Simulation summary

Y4Ga3Al (Pmm2), neutral Y vacancy (next to 2 Al and 5 Ga), 32-atom cell, from the pure elements by DFT (LDA) (remark: doubtful: it includes the strain energy of another functional's geometry) => formation energy E_f 3.7 eV
Rb2AsP2 (Fmmm), neutral As vacancy, 30-atom cell, from the pure elements by MS1 (remark: doubtful: it includes the strain energy of another functional's geometry) => formation energy E_f 1.6 eV
orthorhombic Y2SiS (Cmcm, orthorhombic), neutral S vacancy (V_S), in the sulfur-rich limit by DFT (r2SCAN) => formation energy E_f 4.8 eV
cubic magnesium chromium telluride (MgCr2Te4) (Fd-3m, cubic), neutral Cr vacancy (V_Cr), 28-atom simulation cell, with respect to the elemental phases by DFT (r2SCAN) => formation energy E_f 3.1 eV
cubic Sc3SiC (Pm-3m, cubic), neutral O in an interstitial position (O_i), 40-atom simulation cell, with respect to the elemental phases by hybrid DFT (HSE06) (remark: doubtful: it includes the strain energy of another functional's geometry) => formation energy E_f -4.3 eV
orthorhombic intermetallic Sr2Au3Ga (Pmm2, orthorhombic), neutral Au vacancy (V_Au) (next to 1 Au and 2 Ga), 24-atom simulation cell, with respect to the elemental phases by r2SCAN+SOC (remark: doubtful: it includes the strain energy of another functional's geometry) => formation energy E_f 1.5 eV
Ge3P4 (P-43m), neutral Cu interstitial, 28-atom cell, Ge-rich by DFT (r2SCAN) (remark: doubtful) => formation energy E_f -0.7 eV
monoclinic thallium lead hafnium sulfide (Tl2PbHfS4) (C2/c, monoclinic), neutral antisite Hf on the Pb sublattice (Hf_Pb), 32-atom simulation cell, with respect to the elemental phases by r2SCAN+rVV10 => formation energy E_f -0.5 eV
chalcopyrite CdGeAs2 (I-42d), neutral Ge vacancy, Ge-rich by r2SCAN+rVV10 (remark: ends as As on Ge's site beside a vacancy of As) => formation energy E_f 1.8 eV
cubic intermetallic UNi4Zn (F-43m, cubic), neutral Zn vacancy (V_Zn), in the zinc-rich limit by DFT (r2SCAN) => formation energy E_f 1.2 eV
cubic intermetallic AgIn2 (Fm-3m, cubic), neutral N in an interstitial position (N_i), in the indium-rich limit, using a cell of 24 atoms by r2SCAN+SOC (remark: doubtful) => formation energy E_f 2.5 eV
monoclinic KSnFBr2 (P21/m, monoclinic), neutral Br vacancy (V_Br) (5-fold site), 30-atom simulation cell, with respect to the elemental phases by optB88-vdW (remark: doubtful: it includes the strain energy of another functional's geometry) => formation energy E_f 3.6 eV
orthorhombic lanthanum rhodium cobalt boride (La2Rh3Co2B4) (Fmmm, orthorhombic), neutral La vacancy (V_La), 33-atom simulation cell, with respect to the elemental phases by DFT (r2SCAN) => formation energy E_f 2.8 eV
orthorhombic palladium telluride (Pd3Te2) (Cmcm, orthorhombic), neutral Te vacancy (V_Te), 4a site (0, 0, 0), Te-rich conditions by DFT (r2SCAN) => formation energy E_f 1.6 eV
tetragonal intermetallic Pt5InBi (P4/mmm, tetragonal), neutral Pt vacancy (V_Pt) (10-fold site), 28-atom simulation cell, with respect to the elemental phases by optB88-vdW (remark: doubtful: it includes the strain energy of another functional's geometry) => formation energy E_f 0.4 eV
AgGa4Al3 (P-1), neutral Al vacancy (12-fold site), 32-atom cell, from the pure elements by MS1 (remark: doubtful: it includes the strain energy of another functional's geometry) => formation energy E_f 0.4 eV